Simulation summary

r²SCAN run on tetragonal MnNi15Sb4 (P4/mmm, tetragonal) finished: average net Bader charge per Mn atom = 0.70 e, average net Bader charge per Ni atom = -0.13 e, average net Bader charge per Sb atom = 0.31 e
r²SCAN run on trigonal Sc2HfZn3 (P-3m1, trigonal) finished: shear modulus G = 51.9 GPa, Young's modulus = 132 GPa, negative ratio of transverse to axial strain = 0.27, ρ = 7.08 g cm⁻³, bulk modulus −V(∂P/∂V) = 95.1 GPa, elastic anisotropy index Aᵁ = 1.8
r2SCAN+rVV10 with HSE06 band edges run on WC(10-10) contact on trigonal SiO2(10-10), lattice match 4 (remark: this method failed a lab check: a barrier's change between two metals on one substrate) finished: n-SBH = 3.46 eV, p-SBH = 4.41 eV
r2SCAN+U run on V6O7F5 (P1) finished: V/N = 11 Å³/atom
rev-vdW-DF2 run on hexagonal LaHf3 (P-6m2, hexagonal) finished: theoretical energy gap = 0.0 eV
r²SCAN run on Pt2Te (P63/mmc) finished: Δ_SC = 0.094 meV, London penetration depth λ_L = 38 nm, coherence length = 1200 nm, electronic specific heat coefficient γ including electron-phonon enhancement = 5.1 mJ/(K² mol of formula units), sum of the spin-up and spin-down DOS at the Fermi energy = 0.49 per eV per atom, ω_p = 6.2 eV
HSE06+D3 run on tetragonal thorium oxide selenide (P4/nmm, tetragonal) finished: formation energy per atom = -3.2 eV/atom
PBEsol run on orthorhombic Ag8SiS6 (Pna21, orthorhombic) (remark: it relaxed far from the starting structure) finished: formation energy per atom = -0.2 eV/atom
r2SCAN+U run on triclinic MgV2O4 (P-1, triclinic) finished: elastic constant C44 = 72.9 GPa, elastic constant C55 = 68.1 GPa, elastic constant C66 = 103 GPa, elastic constant C14 = 2.6 GPa, elastic constant C15 = -5.7 GPa, elastic constant C16 = 8.4 GPa
rVV10 run on trigonal HfPt2Se5Te (P3m1, trigonal), same cell size and shape as VPt2Se5Te finished: density of states within about 0.2 eV of the Fermi energy = 0.184 states/eV per atom
r²SCAN run on monoclinic BaPd2Sn3 (C2/m, monoclinic), 119Sn Mössbauer spectrum finished: average isomer shift relative to CaSnO3 or SnO2 = 2.09 mm/s
r²SCAN run on TaMnSi (Amm2) finished: bulk modulus = 168 GPa
r2SCAN+U run on monoclinic RbAcCuO3 (C2/m, monoclinic) finished: mean Bader atomic volume of rubidium = 25.2 Å³, mean Bader atomic volume of copper = 13.0 Å³, mean Bader atomic volume of actinium = 21.5 Å³, mean Bader atomic volume of oxygen = 14.6 Å³
r²SCAN run on monoclinic La2Si2As2P3H(1 0 2) surface (P21, monoclinic) finished: E_surf = 0.6 J/m2
r2SCAN and HSE06 run on orthorhombic CaPdF5 (Immm, orthorhombic) finished: position of the strongest infrared absorption band = 559 cm-1, intensity of the strongest infrared line = 712 km/mol, total integrated IR intensity = 2328 km/mol, wavenumber of the highest-lying longitudinal polar phonon = 678 cm-1
r²SCAN run on SrCu2ZnGa (Imm2) finished: formation energy per atom = -0.2 eV/atom